Au(001)/C49-type TiSi₂(001) / r²SCAN+rVV10 / work of separation: 2.72 J/m² / work of adhesion (at most twice the metal's surface energy): 2.72 J/m² / spacing: 1.90 Å
Pm-3m PrB6(111) on P-62m NaO(0001) / r²SCAN+rVV10 (remark: this method failed a lab check: work of separation) / work of separation: 4.13 J/m²
Pmc21 InGaN2(110) [wurtzite (10-10)] on Pmc21 AlInN2(110) [wurtzite (10-10)], fit 2 / r²SCAN+rVV10 / work of separation: 3.84 J/m² / shortest distance across: 1.91 Å / interface dipole: 0.228 eV
Im-3m Li(100) on Cmcm YSi(111) / r²SCAN+rVV10 / work of separation: 1.35 J/m² / shortest distance across: 2.52 Å / contact potential: -0.582 eV